Simulation summary

We ran DFT-r2SCAN on W2AuBe2 (space group P4/mbm) and found that its density is 15.39 g/cm³, its energy above competing phases is 312 meV/atom, its cohesive energy is 5.27 eV/atom and its states at Fermi level is 0.43 per eV per atom. When FeB-type YNi is calculated with DFT-r2SCAN, the density is 6.10 g/cm³, the energy above competing phases is -28 meV/atom, the cohesive energy is 4.76 eV/atom and the states at Fermi level is 0.70 per eV per atom.